First-principles data

compound & symmetry & case & theory & remark & result \\
\hline
CuScSb2S5 & Cmc2_1 & Zr-on-Sc substitution & r2SCAN+rVV10 with HSE06 band edges & - & number of singly occupied orbitals in the +1 charge state 0.00; number of singly occupied orbitals in the 0 charge state 1 \\
AgCd2AlO4 & I-42m & Ag on the Cd site & r2SCAN with HSE06 band edges & further charges may be stable & number of singly occupied orbitals in the 0 charge state 1; number of singly occupied orbitals in the -1 charge state 0.00 \\